{"compound": "Rb2LiSbF6", "space_group": "Fm-3m", "method": "rVV10", "cell volume V [Å³]": 639.0, "number of formula units Z": 4}
{"compound": "CdTe4Zn3", "space_group": "P-43m, No. 215", "method": "r²SCAN+rVV10", "cell volume V [Å³]": 237.4, "number of formula units Z": 1}
{"compound": "GaInN3Y", "space_group": "Cm, No. 8", "method": "DFT-PBEsol", "cell volume V (Z = 4) [Å³]": 351.3}
{"compound": "AlBiBr6", "space_group": "P-1, No. 2", "method": "r²SCAN+rVV10", "cell volume V [Å³]": 520.3, "number of formula units Z": 2, "volume per atom [Å³]": 32.52}
{"compound": "Co3S4", "space_group": "Fd-3m", "method": "B3LYP", "cell volume V [Å³]": 912.8, "number of atoms in the cell": 56}
{"compound": "rubidium indium molybdate", "space_group": "P-3m1, No. 164", "method": "DFT-HSE06", "cell volume V [Å³]": 231.5, "number of atoms in the cell": 12}
{"compound": "SSeSn", "space_group": "C2/m, No. 12", "method": "r²SCAN+D3(BJ)", "cell volume V [Å³]": 297.6, "number of atoms in the cell": 12, "volume per atom [Å³]": 24.80}
{"compound": "Ba2O18PbV6", "space_group": "C222, No. 21", "method": "HISS", "cell volume V [Å³]": 825.2, "number of atoms in the cell": 54}